Simulation summary

trigonal NaMnPuCl6 (P-31c)
functional: r2SCAN+U
n(Mn 3d) per atom summed over filled states: 5.2
occupied Mn 3d band centre relative to the VBM: -3.37 eV
n(Pu 6d) per atom summed over filled states: 1.8
n(Pu 5f) per atom summed over filled states: 5.2
occupied Pu 5f band centre relative to the VBM: -0.55 eV
n(Cl 3p) per atom summed over filled states: 5.5

tetragonal Sc2VInN (P4/mmm)
functional: r2SCAN
n(In 5p) per atom summed over filled states: 2.8
occupied In 5p band center relative to the Fermi level: -2.11 eV
n(N 2p) per atom summed over filled states: 4.3
occupied N 2p band center relative to the Fermi level: -4.49 eV

monoclinic RuV2Te6 (C2/c)
functional: r2SCAN+rVV10
n(Te 5p) per atom summed over filled states: 4.2
occupied Te 5p band center relative to the Fermi level: -3.11 eV

monoclinic MgRh4Zn5 (C2/m)
functional: r2SCAN
n(Rh 4d) per atom summed over filled states: 8.8
occupied Rh 4d band center relative to the Fermi level: -2.15 eV
n(Zn 3d) per atom summed over filled states: 10
occupied Zn 3d band center relative to the Fermi level: -7.16 eV

MgRh3Al2 (P-3m1)
functional: r2SCAN
n(Rh 4d) per atom summed over filled states: 8.6
occupied Rh 4d band center relative to the Fermi level: -2.65 eV
n(Al 3p) per atom summed over filled states: 2.2
occupied Al 3p band center relative to the Fermi level: -3.80 eV

triclinic Nb2Po4OCl10 (P-1)
functional: r2SCAN+rVV10
n(Nb 4d) per atom summed over filled states: 2.9
occupied Nb 4d band centre relative to the VBM: -4.31 eV
n(Po 6p) per atom summed over filled states: 3.5
occupied Po 6p band centre relative to the VBM: -1.98 eV
n(O 2p) per atom summed over filled states: 4.7
occupied O 2p band centre relative to the VBM: -4.68 eV

orthorhombic La4PdSn3 (Pmm2)
functional: r2SCAN
n(La 5d) per atom summed over filled states: 2.1
occupied La 5d band center relative to the Fermi level: -1.64 eV
n(La 4f) per atom summed over filled states: 0.1
occupied La 4f band center relative to the Fermi level: -1.36 eV
n(Pd 4d) per atom summed over filled states: 9.3
occupied Pd 4d band center relative to the Fermi level: -2.98 eV

rhombohedral Cu4BiP10 (R3m)
functional: r2SCAN
n(P 3p) per atom summed over filled states: 3.6
occupied P 3p band center relative to the Fermi level: -5.01 eV

Ti2NbPt (P42/mmc)
functional: r2SCAN
n(Ti 3d) per atom summed over filled states: 2.9
occupied Ti 3d band center relative to the Fermi level: -1.43 eV
n(Nb 4d) per atom summed over filled states: 4.4
occupied Nb 4d band center relative to the Fermi level: -2.20 eV
n(Pt 5d) per atom summed over filled states: 8.8
occupied Pt 5d band center relative to the Fermi level: -4.24 eV

rhombohedral TlReCl6 (R-3)
functional: r2SCAN+rVV10
n(Tl 6s) per atom summed over filled states: 2.0
occupied Tl 6s band center relative to the Fermi level: -3.74 eV
n(Tl 6p) per atom summed over filled states: 0.7
n(Re 5d) per atom summed over filled states: 4.8
occupied Re 5d band center relative to the Fermi level: -3.87 eV
n(Cl 3p) per atom summed over filled states: 5.3

triclinic Cu2C3S3 (P-1)
functional: r2SCAN
n(Cu 3d) per atom summed over filled states: 9.7
occupied Cu 3d band center relative to the Fermi level: -2.68 eV
n(C 2p) per atom summed over filled states: 3.0
n(S 3p) per atom summed over filled states: 4.4
occupied S 3p band center relative to the Fermi level: -4.34 eV

tetragonal K2BaRhO4 (I-4m2)
functional: r2SCAN
n(O 2p) per atom summed over filled states: 5.0
occupied O 2p band centre relative to the VBM: -2.14 eV

Ga2Se3 (C2/m)
functional: r2SCAN+rVV10
n(Ga 4s) per atom summed over filled states: 1.0
occupied Ga 4s band centre relative to the VBM: -6.98 eV
n(Ga 4p) per atom summed over filled states: 1.7
n(Se 4p) per atom summed over filled states: 4.4
occupied Se 4p band centre relative to the VBM: -2.65 eV

triclinic C18H14N2O2 (P-1)
functional: r2SCAN+rVV10
n(C 2p) per atom summed over filled states: 2.7
occupied C 2p band centre relative to the VBM: -5.46 eV
n(H 1s) per atom summed over filled states: 0.7
occupied H 1s band centre relative to the VBM: -6.55 eV
n(O 2p) per atom summed over filled states: 4.4
occupied O 2p band centre relative to the VBM: -4.52 eV

tetragonal Fr2KMn2F7 (I4/mmm)
functional: r2SCAN+U
n(K 3p) per atom summed over filled states: 6.0
occupied K 3p band centre relative to the VBM: -12.39 eV
n(Mn 3d) per atom summed over filled states: 5.1
occupied Mn 3d band centre relative to the VBM: -1.68 eV
n(F 2p) per atom summed over filled states: 5.8
occupied F 2p band centre relative to the VBM: -3.79 eV

tetragonal Pt2VAl (P4/mmm)
functional: r2SCAN
n(Pt 5d) per atom summed over filled states: 9.0
occupied Pt 5d band center relative to the Fermi level: -4.55 eV
n(V 3d) per atom summed over filled states: 3.8
occupied V 3d band center relative to the Fermi level: -1.74 eV
n(Al 3p) per atom summed over filled states: 2.3
occupied Al 3p band center relative to the Fermi level: -5.53 eV

orthorhombic KYMo2O8 (Pbcn)
functional: r2SCAN
n(O 2p) per atom summed over filled states: 4.8
occupied O 2p band centre relative to the VBM: -2.02 eV

tetragonal La2NiZn3Ge4 (P-4m2)
functional: r2SCAN
n(La 5d) per atom summed over filled states: 2.3
occupied La 5d band center relative to the Fermi level: -2.88 eV
n(La 4f) per atom summed over filled states: 0.2
occupied La 4f band center relative to the Fermi level: -1.72 eV
n(Ni 3d) per atom summed over filled states: 8.9
occupied Ni 3d band center relative to the Fermi level: -1.59 eV

tetragonal PdSbO4 (I4_1md)
functional: r2SCAN
n(Pd 4d) per atom summed over filled states: 8.1
occupied Pd 4d band center relative to the Fermi level: -3.91 eV
n(Sb 5s) per atom summed over filled states: 0.7
occupied Sb 5s band center relative to the Fermi level: -10.04 eV
n(Sb 5p) per atom summed over filled states: 1.1
occupied Sb 5p band center relative to the Fermi level: -6.79 eV

triclinic K4Ta2S11 (P-1)
functional: r2SCAN+rVV10
n(K 3p) per atom summed over filled states: 6.0
occupied K 3p band centre relative to the VBM: -13.20 eV
n(Ta 5d) per atom summed over filled states: 3.7
n(S 3p) per atom summed over filled states: 4.5
occupied S 3p band centre relative to the VBM: -2.71 eV

Nb3WS8 (R3m)
functional: r2SCAN+rVV10
n(Nb 4d) per atom summed over filled states: 4.0
n(W 5d) per atom summed over filled states: 4.8
n(S 3p) per atom summed over filled states: 4.4
occupied S 3p band center relative to the Fermi level: -3.38 eV

trigonal Zr2Ni4GaAl (P-3m1)
functional: r2SCAN
n(Zr 4d) per atom summed over filled states: 3.1
occupied Zr 4d band center relative to the Fermi level: -2.38 eV
n(Ni 3d) per atom summed over filled states: 8.8
occupied Ni 3d band center relative to the Fermi level: -2.07 eV
n(Ga 4s) per atom summed over filled states: 1.2
occupied Ga 4s band center relative to the Fermi level: -7.21 eV

tetragonal MnCu12Zn3 (P4/mmm)
functional: r2SCAN
n(Mn 3d) per atom summed over filled states: 5.6
occupied Mn 3d band center relative to the Fermi level: -3.44 eV
n(Cu 3d) per atom summed over filled states: 9.8
occupied Cu 3d band center relative to the Fermi level: -3.25 eV
n(Zn 3d) per atom summed over filled states: 10
occupied Zn 3d band center relative to the Fermi level: -7.74 eV

C7H5F2NO (P21/c)
functional: r2SCAN+rVV10
n(C 2p) per atom summed over filled states: 2.6
occupied C 2p band centre relative to the VBM: -4.78 eV
n(H 1s) per atom summed over filled states: 0.6
occupied H 1s band centre relative to the VBM: -6.09 eV
n(O 2p) per atom summed over filled states: 4.7
occupied O 2p band centre relative to the VBM: -2.60 eV

tetragonal TiPd6Au (P4/mmm)
functional: r2SCAN
n(Ti 3d) per atom summed over filled states: 2.6
occupied Ti 3d band center relative to the Fermi level: -2.49 eV
n(Pd 4d) per atom summed over filled states: 9.3
occupied Pd 4d band center relative to the Fermi level: -2.69 eV
n(Au 5d) per atom summed over filled states: 9.7
occupied Au 5d band center relative to the Fermi level: -4.20 eV

monoclinic Ba2GeSi3O10 (P2_1)
functional: r2SCAN
n(Si 3p) per atom summed over filled states: 0.9
occupied Si 3p band centre relative to the VBM: -4.32 eV
n(O 2p) per atom summed over filled states: 5.2
occupied O 2p band centre relative to the VBM: -2.35 eV

tetragonal CaPtGe3 (I4mm)
functional: r2SCAN
n(Pt 5d) per atom summed over filled states: 9.0
occupied Pt 5d band center relative to the Fermi level: -4.30 eV
n(Ge 4s) per atom summed over filled states: 1.5
occupied Ge 4s band center relative to the Fermi level: -8.66 eV
n(Ge 4p) per atom summed over filled states: 2.9
occupied Ge 4p band center relative to the Fermi level: -3.82 eV

rhombohedral Ni3(O2)4 (R-3)
functional: r2SCAN+U
n(Ni 3d) per atom summed over filled states: 8.2
occupied Ni 3d band center relative to the Fermi level: -3.73 eV
n(O 2p) per atom summed over filled states: 4.4
occupied O 2p band center relative to the Fermi level: -5.01 eV

monoclinic Ca4CdO5 (C2/m)
functional: r2SCAN
n(Cd 4d) per atom summed over filled states: 10
occupied Cd 4d band centre relative to the VBM: -6.38 eV
n(O 2p) per atom summed over filled states: 5.4
occupied O 2p band centre relative to the VBM: -1.16 eV

hexagonal Sc6IrSb2 (P-62m)
functional: r2SCAN
n(Sc 3d) per atom summed over filled states: 1.9
occupied Sc 3d band center relative to the Fermi level: -1.84 eV
n(Ir 5d) per atom summed over filled states: 8.1
occupied Ir 5d band center relative to the Fermi level: -3.07 eV
n(Sb 5s) per atom summed over filled states: 1.6
occupied Sb 5s band center relative to the Fermi level: -10.11 eV

Ca3PtGa3Si2 (P-62m)
functional: r2SCAN
n(Si 3p) per atom summed over filled states: 3.5
occupied Si 3p band center relative to the Fermi level: -2.03 eV

orthorhombic Sc2RhPtAl4 (Amm2)
functional: r2SCAN
n(Sc 3d) per atom summed over filled states: 1.8
occupied Sc 3d band center relative to the Fermi level: -2.04 eV
n(Rh 4d) per atom summed over filled states: 8.5
occupied Rh 4d band center relative to the Fermi level: -2.90 eV
n(Pt 5d) per atom summed over filled states: 9.0
occupied Pt 5d band center relative to the Fermi level: -4.31 eV